{"compound": "trigonal IrLi₂I₆", "space_group": "#162", "method": "SCAN+rVV10", "unit-cell volume (Z = 1) [Å³]": 279.8}
{"compound": "tetragonal TiSnO₃", "space_group": "#87", "method": "MACE-MPA-0 (machine-learned potential)", "conventional cell volume (Z = 8) [Å³]": 600.0}
{"compound": "orthorhombic Ti₂PbBaO₆", "space_group": "#38", "method": "SevenNet-l3i5 (machine-learned potential)", "unit cell volume [Å³]": 266.2, "number of formula units Z": 2, "volume per atom [Å³]": 13.31}
{"compound": "2H-CuInO2", "space_group": "P63/mmc", "method": "PBE", "cell volume V [Å³]": 113.0, "number of atoms in the cell": 8}
{"compound": "YNiCu2", "space_group": "R3m", "method": "r2SCAN", "volume of the unit cell (hexagonal axes, Z = 3) [Å³]": 196.1}
{"compound": "orthorhombic Sn₂ScY", "space_group": "#38", "method": "LDA", "unit-cell volume [Å³]": 192.4, "number of atoms in the cell": 8, "volume per atom [Å³]": 24.05}
{"compound": "trigonal PtMgF₆", "space_group": "#163", "method": "PBEsol", "volume of the conventional unit cell (Z = 2) [Å³]": 195.2, "volume per atom [Å³]": 12.20}
{"compound": "monoclinic Al₅Cu₄Ag", "space_group": "#8", "method": "EAM (force field)", "remark": "doubtful: it relaxed to a cell whose proportions differ from the given one's by over 8%", "unit cell volume (20 atoms) [Å³]": 316.1}